First-principles data

When SrCaCdBiAs (space group Cmc21) is calculated with r2SCAN+rVV10, the Vzz(Sr) is 1.17 ×10²¹ V/m², the quadrupole asymmetry parameter for strontium is 0.68, the absolute value of eQV_zz/h at the strontium nucleus is 8.59 MHz, the highest ν_NQR(Sr) is 1.38 MHz, the Vzz(Ca) is 1.38 ×10²¹ V/m² and the quadrupole asymmetry parameter for calcium is 0.48.
When a Mg3InN(310) slab (space group Pm-3m) is calculated with DFT (r2SCAN), the work function φ is 3.58 eV.
When FeScTeO6 (space group P42nm) is calculated with r2SCAN+U, the Vzz(Te) is 3.22 ×10²¹ V/m² and the quadrupole asymmetry parameter for tellurium is 0.95.
When Y vacancy in BaY2O4 (space group Pnma) (site 4c at 0.07 0.25 0.39) is calculated with r2SCAN with HSE06 band edges (remark: further charges may be stable), the ZPL position for electron capture by a center of charge -2 is 3.01 eV, the average phonon energy ⟨ħω⟩ for electron trapping at a defect of charge -2 is 46 meV and the luminescence peak if a centre of charge -2 captures an electron radiatively is 2.04 eV.
We ran DFT (r2SCAN) on Ag2ZnAlF7 weberite (remark: has imaginary modes) and found that its electronic contribution to the dielectric constant is 2.51, its optical index n is 1.58, its birefringence δ is 0.006, its optical reflectivity at photon energies below Eg is 0.051, its high-frequency polarizability α∞ is 11.1 Å³ per formula unit and its maximum polar LO phonon wavenumber is 681 cm⁻¹.
When negative charge carriers (e⁻) in Sr2Ca3Sb4 (space group P21/c) is calculated with r2SCAN+SOC (remark: The undoped crystal's own electrons and holes change the coefficient by 10 μV/K or more up to 10¹⁸ per cm³ at 300 K, up to 10²⁰ at 600 K and up to 10²⁰ at 900 K, and the second set's often at heavier doping and lower temperature too. Those values hang on the gap, and on giving electrons and holes the same relaxation time. r2SCAN usually makes a gap too narrow. HSE06 gives these bands a gap of 0.52 eV), the thermopower at 900 K for a doping level of 1e+18 cm⁻³ is -94 μV K⁻¹, the thermopower at 900 K for a doping level of 1e+19 cm⁻³ is -106 μV K⁻¹, the thermopower at 900 K for a doping level of 1e+20 cm⁻³ is -190 μV K⁻¹ and the thermopower at 900 K for a doping level of 1e+21 cm⁻³ is -145 μV K⁻¹.
We ran DFT (PBEsol) on K2CaZn2Te4 (space group C2/m) (on the lattice of K2CaCd2Te4) and found that its wavenumber of the lowest-lying optical phonon at the Brillouin zone centre (negative if imaginary) is 41.92 cm⁻¹.
When NaSbV4O12 (space group P-1) (under biaxial strain of +2% in the (001) plane) is calculated with WC, the calculated minimum direct band gap is 1.581 eV.
When Fe2NiZnN (space group P4/mmm) is calculated with DFT (r2SCAN), the total magnetic moment per atom is 1.00 μ_B/atom.
We ran HISS on MnGaAl2 (space group I4/mmm) and found that its calculated Eg is 0.00 eV.
We ran hybrid DFT (HSE06) on half-Heusler ScAuPb (remark: doubtful: it includes the strain energy of another functional's geometry) and found that its formation energy from the elements is -0.65 eV/atom.
When Ba3ThSe7 (space group Imm2) is calculated with HSE06+SOC, the Seebeck coefficient Sa of the undoped material at 900 K is -1006 μV K⁻¹, the thermopower S (undoped, b direction, 900 K) is 1155 μV K⁻¹ and the intrinsic c-axis thermopower at 900 K is -801 μV K⁻¹.
When PdCu2Au (space group Pmmn) is calculated with DFT (r2SCAN), the ωp is 6.59 eV, the r.m.s. Fermi speed is 9.25 ×10⁵ m/s, the ρ0λ product is 10.8 ×10⁻¹⁶ Ω m², the lowest Drude plasma frequency is 6.27 eV, the max. plasma freq. is 6.76 eV and the ρλ product along the best axis is 10.3 ×10⁻¹⁶ Ω m².
We ran r2SCAN+SOC on Ba11Ta6S26 (space group P1) and found that its spin splitting of the valence band is 0.00 meV, its linear spin-splitting coefficient for holes is 0.05 eV Å, its conduction-band spin splitting is 0.00 meV and its conduction-band spin-splitting coefficient α is 0.15 eV Å.
We ran DFT (r2SCAN) on Eu2GeMoO8 (space group I-4) and found that its volume per atom is 12.5 Å^3/atom.
When LaMg14Ni (space group Amm2) is calculated with DFT (r2SCAN), the avg. Bader charge (La) is 0.55 e and the avg. Bader charge (Ni) is -3.62 e.
We ran r2SCAN+U, scaled to measurement on NaSrMoReO8 (space group I-4) and found that its r²SCAN+U emission energy Eem of Mn²⁺ is 2.49 eV.
We ran DFT (r2SCAN) on NiInZrSe3 (space group P21/m) and found that its absolute value of eQV_zz/h at the indium nucleus is 37.6 MHz, its highest ν_NQR(In) is 6.13 MHz, its Vzz(Zr) is -2.52 ×10²¹ V/m², its quadrupole asymmetry parameter for zirconium is 0.32, its absolute value of eQV_zz/h at the zirconium nucleus is 10.7 MHz and its highest ν_NQR(Zr) is 3.15 MHz.
We ran DFT (r2SCAN) on a configurationally random alloy of Y0.667In5.333WO12 (space group R-3) and found that its mean nearest-neighbor Y–O bond distance is 2.28 Å and its mean nearest-neighbor In–O bond distance is 2.20 Å.
We ran hybrid DFT (HSE06) on CaLaON (space group P4/mmm) and found that its electronic contribution to the dielectric constant is 5.51, its optical index n is 2.35, its birefringence δ is 0.210, its optical reflectivity at photon energies below Eg is 0.162 and its high-frequency polarizability α∞ is 9.54 Å³ per formula unit.
When NaLi7O4 (space group Imm2) is calculated with hybrid DFT (HSE06), the D_calc is 1.863 g/cm^3, the mean distance to the closest neighbouring atom is 1.903 Å, the unit cell dimension a is 5.995 Å, the b-axis lattice constant is 6.230 Å, the cell parameter along the c axis is 6.469 Å and the average distance between Li and its 3 nearest neighbours is 1.921 Å.
We ran hybrid DFT (HSE06) on neodymium oxysulfide (space group P-3m1) (remark: 4f levels left out) and found that its calculated min. direct gap is 4.49 eV.
We ran DFT (r2SCAN) on Sr3MgTa2O9 (space group P-3m1) and found that its frequency of the strongest IR mode is 233 cm⁻¹, its infrared intensity IIR of the strongest IR-active phonon is 2961 km/mol, its total infrared absorption intensity is 15479 km/mol and its maximum polar LO phonon wavenumber is 880 cm⁻¹.
We ran PET-OMAD-S (machine-learned potential) on Mg2Pt4Pd2B (space group I4/mmm) and found that its wavenumber of the lowest-lying optical phonon at the Brillouin zone centre (negative if imaginary) is 63.23 cm⁻¹.
We ran r2SCAN+rVV10 on CsSiTe3 (space group Cc) and found that its elastic tensor component C46 is -0.2 GPa.
When VPd12Al3 (space group P4/mmm) is calculated with DFT (r2SCAN), the volume per atom is 14.5 Å^3/atom.
We ran r2SCAN0 on hexagonal cadmium sulphide (remark: the highest of several in any direction) and found that its ωLO(Γ) is 306 cm⁻¹. Experiment gives it a zone-centre LO phonon of 305 cm⁻¹.
We ran DFT (r2SCAN) on ZrV8W3 (space group P3m1) (remark: metallic, and in good metals electrons carry most of the heat) and found that its B/G ratio is 2.79, its longitudinal sound velocity is 5.70 km s⁻¹, its vt is 2.81 km s⁻¹, its average sound velocity is 3.15 km s⁻¹, its characteristic Debye temperature Θ is 384 K and its lower limit of lattice thermal conductivity is 1.1 W/(m K).
We ran DFT (r2SCAN) on K2LiVO4 (space group Pbca) and found that its formation energy from the elements is -2.39 eV/atom.
We ran r2SCAN+rVV10 on a MoSeTe/ZrSeS van der Waals heterostructure (remark: unreliable, as it has next to no gap) and found that its interlayer adhesion energy is 15.66 meV Å⁻², its interface spacing is 3.602 Å and its interface dipole is -0.215 eV.
We ran DFT (r2SCAN) on a Nb2RuB2(101) slab (space group P4/mnc) (B-terminated, with Nb beneath) and found that its E_surf is 2.72 J m-2.
We ran r2SCAN+rVV10 on C23H32O6 (space group P1) and found that its effective mass of electrons in the [110] direction is 2.7 m₀ and its me* (3° from [1−10]) is 23 m₀.